| compound | space group | case | functional | remark | result |
|---|---|---|---|---|---|
| fcc erbium trihydride | - | - | DFT (r2SCAN) | - | unscreened plasma energy of free electrons 1.60 eV; lowest plasmon 11.75 eV; sunlight absorbed by an opaque piece 62 %; daylight through a 10 nm film 34 %; mean interband ε2 from 800 to 2500 nm 8.2 |
| orthorhombic ruthenium diboride | - | W_Ru, substitution level 1/8 | DFT (r2SCAN) | - | density of states within about 0.4 eV of the Fermi level 0.190 states/eV per atom |
| Ag2MgInS4 | I-4 | - | DFT (r2SCAN) | - | field gradient Vzz (Mg) 0.02 ×10²¹ V/m²; field gradient Vzz (In) 0.06 ×10²¹ V/m²; field gradient's asymmetry (In) 0.00; quadrupole coupling size (In) 1.04 MHz; highest NQR line (In) 0.174 MHz; field gradient Vzz (S) 5.59 ×10²¹ V/m² |
| AgCu2TaSe4 | P-42m | electrons | HSE06 + SOC | - | Seebeck coefficient at 900 K (doping 1e+18 per cm³) -717 μV/K; Seebeck coefficient at 900 K (doping 1e+19 per cm³) -519 μV/K; Seebeck coefficient at 900 K (doping 1e+20 per cm³) -324 μV/K; Seebeck coefficient at 900 K (doping 1e+21 per cm³) -145 μV/K |
| amorphous Sn80Zn20 oxide | - | - | r²SCAN with HSE06's shift | a learned potential made the glass | refractive index at 633 nm 2.086 |
| Ni2ZnGa | P4/mmm | - | DFT (r2SCAN) | - | interband ε2 (3 eV) 5.8; interband ε2 (5 eV) 8.3 |
| MgPtGe | F-43m | - | DFT (r2SCAN) | - | unscreened plasma energy of free electrons 7.29 eV; lowest plasmon 16.13 eV; plasmonic quality −ε1/ε2 at 633 nm 2.6; sunlight absorbed by an opaque piece 25 %; daylight through a 10 nm film 58 %; mean interband ε2 from 800 to 2500 nm 22 |
| tetragonal PbTiO3 (100)/pyrite-type RuTe2 (100) heterojunction | - | - | r²SCAN+rVV10 with HSE06 band edges | - | valence offset (film less substrate) -0.27 eV; conduction offset (film less substrate) 1.89 eV |
| Cd2NiO4 | C2/m | - | r²SCAN+U | - | volume 12 Å³/atom |
| Zr4C3O | Cmmm | - | DFT (r2SCAN) | - | resistivity at 300 K (a) 21 μΩ cm; resistivity at 300 K (b) 16 μΩ cm; resistivity at 300 K (c) 17 μΩ cm |
| Zr6AgAs2 | P-62m | - | DFT (r2SCAN) | - | mean interband ε2 from 800 to 2500 nm 31 |
| Zr5O6S4 | I4/mmm | - | G₀W₀@r²SCAN | - | computed excess of the least direct gap over the band gap by G0W0, before the exciton 0.00 eV |
| CuAgZnSiSTe3 | P1 | - | PET-MAD-S 1.6 (machine-learned potential) | - | formation energy -0.3 eV/atom |
| CsPbBSe3 | P213 | - | r²SCAN+rVV10 | - | density 5.21 g/cm³; energy above competing phases 23 meV/atom; cohesive energy 3.78 eV/atom |
| MgZnTe2 | Cm | - | r²SCAN+rVV10 and r²SCAN | - | strongest Raman line 52 cm-1; strongest Raman line percent of area 26; strongest Raman line efficiency 50 ×10⁻⁹ per cm per sr; total Raman efficiency 200 ×10⁻⁹ per cm per sr; mean electronic permittivity 6.22 |
| Na2InBO4 | I-4 | - | hybrid DFT (HSE06) | - | computed band gap 4.1 eV |
| La2AlWN5 | I4mm | - | DFT (r2SCAN) | - | formation energy -1.2 eV/atom |
| Hf3O | R32 | - | DFT (r2SCAN) | - | states at the Fermi level 0.29 per eV per atom |
| Hf2CoZn | P4/mmm | - | DFT (r2SCAN) | - | formation energy -0.3 eV/atom |
| Heusler TiCo2Al | - | Sc_Ti, substitution level 1/8 | DFT-PBEsol | - | substitution energy 0.4 eV |
| Ca2Ru3RhSi4 | P-4m2 | - | DFT (r2SCAN) | - | plasma frequency 3.13 eV; rms Fermi velocity 3.73 ×10⁵ m/s; resistivity times mean free path 20.2 ×10⁻¹⁶ Ω m²; lowest plasma frequency 2.98 eV; highest plasma frequency 3.20 eV; resistivity times mean free path along best axis 18.7 ×10⁻¹⁶ Ω m² |
| RbGaBr3 | P21/c | - | r²SCAN+rVV10 | - | computed band gap 3.7 eV |
| EuHgSn | P63mc | - | DFT (r2SCAN) | - | states at Fermi level with spin-orbit coupling 0.18 per eV per atom |
| V4ZnGaC2 | P-6m2 | - | DFT (r2SCAN) | - | volume 12 Å³/atom |
| ScHfSn | P63/mmc | - | DFT (r2SCAN) | - | net magnetic moment 0.2 μB/atom |
| orthorhombic chromium monoboride (100) | - | 5.8-Å-thick slab | hybrid DFT (HSE06) | - | density of states within about 0.2 eV of the Fermi level 0.438 states/eV per atom |
| V6MnRu5 | Immm | - | DFT (r2SCAN) | - | field gradient Vzz (Mn) -1.22 ×10²¹ V/m²; field gradient's asymmetry (Mn) 0.24; quadrupole coupling size (Mn) 9.76 MHz; highest NQR line (Mn) 2.90 MHz |
| RbPt2S3 | R-3m | hole carriers | r²SCAN + SOC | The undoped crystal's own electrons and holes change the coefficient by 10 μV/K or more up to 10¹⁸ per cm³ at 900 K, and the second set's often at heavier doping and lower temperature too. Those values hang on the gap, and on giving electrons and holes the same relaxation time. r2SCAN usually makes a gap too narrow. HSE06 gives these bands a gap of 2.07 eV | Seebeck coefficient at 900 K (doping 1e+18 per cm³) 590 μV/K; Seebeck coefficient at 900 K (doping 1e+19 per cm³) 608 μV/K; Seebeck coefficient at 900 K (doping 1e+20 per cm³) 412 μV/K; Seebeck coefficient at 900 K (doping 1e+21 per cm³) 218 μV/K |
| KLuFeS3 | Cm | - | DFT (r2SCAN) | - | energy above hull 17 meV/atom; cohesive energy 4.71 eV/atom; density 4.13 g/cm³ |
| Al(001) on Ti-ended Ti2AlN(0001) (211 MAX structure) | - | - | r²SCAN+rVV10 | this method failed its lab check | work of separation 4.12 J/m²; work of adhesion (at most twice the metal's surface energy) 2.39 J/m²; contact angle 0 degrees |
| Cd6ZnS7 | R3m | - | Stillinger-Weber (force field) | without LO-TO splitting | highest zone-center phonon frequency 440 cm-1 |
| CsKPo | P4/nmm | - | r²SCAN+rVV10 | - | energy above hull 22 meV/atom; cohesive energy 2.50 eV/atom; density 4.30 g/cm³; formation energy with spin-orbit coupling -1.050 eV/atom |